{"compound": "CHf5N4", "space_group": "R-3m, #166", "system": "point defect N_i", "method": "r2SCAN", "binding energy of an extra nitrogen atom to the host lattice [eV]": -1.93, "effective volume of one added nitrogen atom [Å^3]": 13.8, "net cell magnetic moment change ΔM for one added N atom [Bohr magnetons]": 0.00}
{"compound": "B2Co9Si4", "space_group": "I-42m, #121", "system": "point defect N_i", "method": "r2SCAN", "binding energy of an extra nitrogen atom to the host lattice [eV]": -1.67, "effective volume of one added nitrogen atom [Å^3]": 8.8, "net cell magnetic moment change ΔM for one added N atom [Bohr magnetons]": 1.3}